PET-OMAD-S (machine-learned potential) predicts that Rb2SrSn2S4 (C2/m) has a mean atomic volume of 29.5 Å3/atom.
DFT-r2SCAN gives Cs3RbSn4Bi2Sb2 (Pm) (2 + 2 superlattice) a mean atomic volume of 42.4 Å3/atom.
r²SCANh gives CuTa3O8 (Ibam, No. 72) a mean atomic volume of 11.1 Å3/atom.
DFT-r2SCAN gives Li3Er2ScSe6 (C2/m, No. 12) a mean atomic volume of 22.0 Å3/atom.
DFT-r2SCAN gives Au3Ti10N9 (R-3m, No. 166) a mean atomic volume of 10.9 Å3/atom.
DFT-PBEsol gives TiGaAl (P-6m2, No. 187) a mean atomic volume of 15.4 Å3/atom.
DFT-r2SCAN gives MgRu2Zn (P4mm, No. 99) a mean atomic volume of 14.5 Å3/atom.
DFT-r2SCAN predicts that a random alloy of YxLa1−xOF (x = 0.5) (P4/nmm, No. 129) has a mean atomic volume of 14.8 Å3/atom.